First-principles data

## V4ZnGa3 (Pmna)
r2SCAN results
energy above hull (E_hull): 72 meV/atom
cohesive energy: 3.78 eV atom⁻¹
DOS at the Fermi level: 0.51 per eV per atom
bare electronic specific heat coefficient γ: 9.52 mJ/(mol K²)
calculated density: 7.13 g/cm³